Simulation summary

Calculations on GaInNSr$_2$ (space group No. 11) with r²SCAN+rVV10 yield an optical absorption per unit volume of a small spherical particle in water between 400 and 700 nm of 24 μm²/μm³ and an optical absorption per unit volume of a small spherical particle in water between 700 and 1350 nm of 5.8 μm²/μm³.
With r2SCAN, we obtain for Mg2PtAg (space group P4/mmm) an optical absorption per unit volume of a small spherical particle in water between 400 and 700 nm of 20 μm²/μm³ and an optical absorption per unit volume of a small spherical particle in water between 700 and 1350 nm of 2.5 μm²/μm³.